First-principles data

Task: estimate the r2SCAN result for AlBBa₂Pd₆ (space group R3̄m, No. 166).
Answer: interband contribution to ε_2 at 0.5 eV 33, interband contribution to ε_2 at 0.75 eV 23, interband contribution to ε_2 at 1 eV 24, interband contribution to ε_2 at 1.25 eV 24, interband contribution to ε_2 at 1.5 eV 15 and interband contribution to ε_2 at 2 eV 19

Q: What does r2SCAN give for CaMg₅Rh₆ (space group Immm, No. 71)?
A: The absorption cross section per unit volume of a small sphere in water from 400 to 700 nm is 27 μm²/μm³ and the absorption cross section per unit volume of a small sphere in water from 700 to 1350 nm is 5.8 μm²/μm³.

Q: What does r²SCAN+rVV10 give for C₁₄H₁₄BrNO (space group P1̄, No. 2)?
A: The electron effective mass m_n* (density of states) is 8.4 m0, the 300 K effective density of conduction-band states N_C is 6.1e+20 cm⁻³, the CB1–CB2 separation is 0.09 eV, the hole mass is 4.4 m0, the hole density-of-states effective mass is 3.8 m0 and the N_V (300 K) is 1.8e+20 cm⁻³.

Task: estimate the HSE06 result for a substitutional silver impurity at the hafnium site in glassy HfSiO₄ (averaged over sites) (remark: this method missed its lab check; a learned potential made the glass).
Answer: vertical charge transition level above the VBM, charge -2 to -3 4.23 eV, vertical CTL (-2 → -3) depth from the CBM 1.71 eV, vertical charge transition level above the VBM, charge -3 to -2 1.27 eV and vertical CTL (-3 → -2) depth from the CBM 4.65 eV

Q: What does r2SCAN give for Mo₇V₂ (space group P3̄m1, No. 164)?
A: The single-crystal elastic constant C11 is 400 GPa, the single-crystal elastic constant C12 is 176 GPa, the single-crystal elastic constant C13 is 198 GPa, the single-crystal elastic constant C33 is 375 GPa, the single-crystal elastic constant C44 is 134 GPa and the single-crystal elastic constant C14 is -31.4 GPa.

Q: What does r2SCAN give for Hf4PdAl (space group I422)?
A: The density of states at the Fermi level with spin-orbit coupling is 0.95 per eV per atom.

Task: estimate the r2SCAN result for Ruddlesden–Popper Cd₂F₇K₃.
Answer: average Bader volume per K atom 20.9 Å3, average Bader volume per Cd atom 13.5 Å3 and average Bader volume per F atom 16.8 Å3

Q: What does LDA give for Co₃NiSi₈ (space group Pm3̄m, No. 221)?
A: The formation energy from the elements is -0.61 eV/atom.

Q: What does revTPSS give for In₂N₅Sc₂Y (space group R3̄m, No. 166)?
A: The average electron effective mass is 0.35 m0.

Task: estimate the r2SCAN result for garnet-type calcium scandium germanate.
Answer: single-crystal elastic constant C11 237 GPa, single-crystal elastic constant C12 77.4 GPa and single-crystal elastic constant C44 65.3 GPa

Q: What does r2SCAN give for LiSrYS3 (space group Cmcm)?
A: The net spin moment is 0.00 μB/atom.

Q: What does optB86b-vdW give for a substitutional antimony impurity at the selenium site in AsCu₃Se₄ (space group P4̄3m, No. 215) (sublattice concentration 1/16) (remark: doubtful: it includes the strain energy of another functional's geometry)?
A: The substitution energy E_sub is 0.82 eV.

Task: estimate the HSE06 result for CrMo₂O₈Rb (space group P3̄, No. 147).
Answer: calculated min. direct gap 4.47 eV

Q: What does r²SCAN+rVV10 give for Cs2Pm2US6 (space group C2/m)?
A: The atomic volume is 32.5 Å³ per atom.

Task: estimate the r²SCAN+U shifted to the HSE06 gap result for BeNiO₄Pd (space group Imma, No. 74).
Answer: calculated offset of the absorption onset above the band gap 0.77 eV, absorption threshold for vertical transitions at α = 10 μm⁻¹ 2.93 eV, direct absorption coefficient at 589 nm 0.17 per μm and limiting efficiency of a 0.5-micrometre-thick solar cell based on the direct absorption spectrum 11.3 %

Q: What does PET-OMAD-S (machine-learned potential) give for ordered Cd₀.₂₅Hg₀.₂₅Zn₀.₅S (space group P4̄2m, No. 111)?
A: The atomic volume is 21.9 Å³ per atom.